Simulation summary

1. C14H11KO4 (C2/c): r2SCAN+SOC r²SCAN energy gap with spin-orbit interaction 3.72 eV